Computed values

| Formula | Symmetry | Theory | Static dielectric constant κ |
|---|---|---|---|
| monoclinic Sr2SnO2S2 | #12 | r2SCAN | 17.4 |
| orthorhombic MnIn2TeO8 | #65 | r²SCAN+U and HSE06 | 15.1 |